Simulation summary

compound	symmetry	theory	AMSET hole drift mobility at T = 900 K [cm²/Vs]	AMSET-calculated p-type power factor maximized over carrier concentration at 900 K [μW/(cm K²)]	S (AMSET, p = 10¹⁹ cm⁻³, T = 900 K) [μV K⁻¹]	dimensionless figure of merit at 900 K, optimized over hole concentration, for an assumed phonon thermal conductivity	hole mobility μh at 900 K along the second-highest-mobility axis (AMSET) [cm²/Vs]	Fröhlich scattering rate for holes in the pristine material at 900 K [per ps]
wurtzite-derived Mg2SbN3	Cmc21	AMSET without the carriers' screening of phonons (r2SCAN's bands fitted to HSE06's, with spin-orbit coupling)	2	4.4	517	0.32	1	303.7